{"formula": "μ-Nb6Co7", "sg": "R-3m", "xc": "PBEsol", "cell volume (hexagonal axes) [Å³]": 516.0, "number of formula units Z": 3}
{"formula": "BaSrAg2PAs", "sg": "Imm2", "xc": "r²SCAN", "cell volume [Å³]": 615.2, "number of formula units Z": 4}
{"formula": "Sr2ErPt4Si3", "sg": "P-4m2", "xc": "MACE-MPA-0 (machine-learned potential)", "cell volume [Å³]": 203.5, "number of atoms in the cell": 10}
{"formula": "WLiO3", "sg": "P-1", "xc": "r²SCAN", "cell volume [Å³]": 106.6, "number of atoms in the cell": 10}
{"formula": "Li3SbS4", "sg": "P-43m", "xc": "PBE", "cell volume (Z = 1) [Å³]": 235.0}
{"formula": "Zr6N", "sg": "P-31m", "xc": "r²SCAN", "cell volume (7 atoms) [Å³]": 145.0}
{"formula": "bcc niobium metal", "xc": "r²SCAN", "cell volume (2 atoms) [Å³]": 36.05}
{"formula": "zincblende gallium(III) phosphide", "sg": "F-43m", "xc": "PET-OMat-S (machine-learned potential)", "cell volume [Å³]": 167.0, "number of atoms in the cell": 8, "volume per atom [Å³]": 20.87}
{"formula": "Au3Pt2", "sg": "R-3m", "xc": "PBEsol", "cell volume (hexagonal axes) [Å³]": 241.9, "number of atoms in the cell": 15}
{"formula": "AlFeLu2O6", "sg": "I4/m", "xc": "SevenNet-0 (machine-learned potential)", "remark": "not the ground state", "cell volume (Z = 2) [Å³]": 211.4, "volume per atom [Å³]": 10.57}
{"formula": "AlAg2Co3", "sg": "C2/m", "xc": "PET-OMat-S (machine-learned potential)", "cell volume (12 atoms) [Å³]": 165.4}
{"formula": "Ca3Ag3AsP2", "sg": "P-62m", "xc": "r2SCAN+rVV10", "cell volume (9 atoms) [Å³]": 181.6, "volume per atom [Å³]": 20.18}
{"formula": "M'-dysprosium orthotantalate", "xc": "MACE-MPA-0 (machine-learned potential)", "remark": "not the ground state", "cell volume (Z = 2) [Å³]": 151.2, "volume per atom [Å³]": 12.60}
{"formula": "RuCo2Ni", "sg": "P4/mmm", "xc": "PET-OMat-S (machine-learned potential)", "remark": "not the ground state", "cell volume [Å³]": 46.36, "number of atoms in the cell": 4, "volume per atom [Å³]": 11.59}
{"formula": "LaBCO", "sg": "Pmmm", "xc": "MACE-MPA-0 (machine-learned potential)", "cell volume (Z = 1) [Å³]": 185.4}
{"formula": "SnPd6Te2", "sg": "P-62m", "xc": "PBEsol", "cell volume (9 atoms) [Å³]": 154.5}
{"formula": "B2 RuV", "xc": "TM", "cell volume [Å³]": 26.70, "number of formula units Z": 1}
{"formula": "LuAl2GaO6", "sg": "R3", "xc": "MACE-MPA-0 (machine-learned potential)", "cell volume (hexagonal axes) [Å³]": 304.3, "number of atoms in the cell": 30}
{"formula": "Mg4SiS6", "sg": "Cc", "xc": "r²SCAN", "cell volume [Å³]": 949.5, "number of atoms in the cell": 44, "volume per atom [Å³]": 21.58}
{"formula": "SnSc2ZnN4", "sg": "Pm", "xc": "PBEsol", "cell volume (Z = 1) [Å³]": 110.4}
{"formula": "SnGeS2Se2", "sg": "C2/m", "xc": "rVV10", "cell volume (12 atoms) [Å³]": 285.3}
{"formula": "W2Hf3Se9Te", "sg": "P3m1", "xc": "r2SCAN+rVV10", "cell volume (15 atoms) [Å³]": 356.1}
{"formula": "MoCa3O6", "sg": "C2/m", "xc": "MACE-MPA-0 (machine-learned potential)", "cell volume (20 atoms) [Å³]": 269.9, "volume per atom [Å³]": 13.49}
{"formula": "InPtThLi", "sg": "F-43m", "xc": "r²SCAN", "cell volume (16 atoms) [Å³]": 330.4}
{"formula": "GaAlCO", "sg": "P3m1", "xc": "MACE-MPA-0 (machine-learned potential)", "remark": "doubtful: it relaxed to a cell whose proportions differ from the given one's by over 8%", "cell volume [Å³]": 49.09, "number of formula units Z": 1}
{"formula": "IrOCl", "sg": "P3m1", "xc": "vdW-DF-C09", "remark": "doubtful: it relaxed to a cell whose proportions differ from the given one's by over 8%", "cell volume (3 atoms) [Å³]": 41.37}
{"formula": "In4YLa3", "sg": "P4/mmm", "xc": "PBEsol", "cell volume (8 atoms) [Å³]": 227.6}
{"formula": "SnCuO2", "sg": "P4mm", "xc": "vdW-DF-cx", "remark": "doubtful: it relaxed to a cell whose proportions differ from the given one's by over 8%", "cell volume (4 atoms) [Å³]": 58.45}
{"formula": "CoRbO2", "sg": "C222", "xc": "r2SCAN+U", "cell volume (Z = 10) [Å³]": 712.0}
{"formula": "hcp hafnium metal", "sg": "P63/mmc", "xc": "PBEsol", "cell volume (2 atoms) [Å³]": 43.06}
{"formula": "Ti4Pb2O9ClF", "sg": "Cm", "xc": "SevenNet-0 (machine-learned potential)", "cell volume (Z = 2) [Å³]": 481.7}
{"formula": "CuLaMgAsP", "sg": "Cm", "xc": "PET-OMAD-S (machine-learned potential)", "cell volume [Å³]": 625.8, "number of formula units Z": 6}